First-principles data

Within r²SCAN, CuMgPt2O6 [Cmmm] is found to have a me*[010] of 1.4 m0, an electron effective mass along the c axis of 2.4 m0 and an electron mass parallel to the a-axis of 9.6 m0.